Computed values

KBa2BiI2 (space group P4/mmm) by r2SCAN+rVV10 → shear modulus 9 GPa, Young's modulus 24 GPa
Fe₄OF₇ (space group Cm, #8) by r2SCAN+U → energy above hull 33 meV/atom, density 4.31 g/cm³
MgAg₂SnS₄ (space group P-42m, #111), -1% biaxial strain in the (001) plane by PET-OMat-S (machine-learned potential) → lowest optical phonon at the zone centre (negative if imaginary) 27.72 cm⁻¹
LiHoZrS4 (space group Imma) by HSE06 hybrid DFT (remark: 4f levels left out) → calculated band gap 2.0 eV
V₃Mn₄Al (space group Pmmm, #47) by r2SCAN meta-GGA → states at the Fermi level per eV per atom of its element (V 3d) 0.32, states at the Fermi level per eV per atom of its element (Mn 3d) 0.25, states at the Fermi level per eV per atom of its element (Al 3p) 0.24
YMoB₄(100) slab (space group Pbam, #55), terminated by B (out of YMoB) over B, YMo (out of YMoB), B, B, B, B, YMoB, B, B, YMoB and B by r2SCAN meta-GGA → work function 4.3 eV
VSi₂/BeTe(001) interface by r2SCAN with HSE06 band edges (remark: this method failed a lab check: a barrier's change between two contacts on one III–V crystal; this method failed a lab check: a barrier's change between two nitrides or other such compounds on Si or Ge) → electron barrier 1.65 eV, hole barrier 0.76 eV
HfTa₄B₆ (space group Cmmm, #65) by r2SCAN meta-GGA → states at the Fermi level per eV per atom of its element (Hf 5d) 0.18, states at the Fermi level per eV per atom of its element (Ta 5d) 0.29, states at the Fermi level per eV per atom of its element (B 2p) 0.041
Zn2Te3O8 (space group C2/c) by r2SCAN meta-GGA → hole Frohlich coupling 7.30, mean longitudinal polar phonon 53 meV
MnNi6Zn5 (space group Cmmm) by r2SCAN meta-GGA → mean Bader charge (Mn) 0.65 e, mean Bader charge (Ni) -0.28 e, mean Bader charge (Zn) 0.21 e
Ta₁₀Ga₆N (space group P-31m, #162) by r2SCAN meta-GGA → reflectance (450 nm) 51 %, reflectance (550 nm) 56 %, reflectance (633 nm) 53 %, reflectance (650 nm) 52 %
CrZrSnO₆ (space group P4₂nm, #102) by HSE06 hybrid DFT → calculated band gap 2.2 eV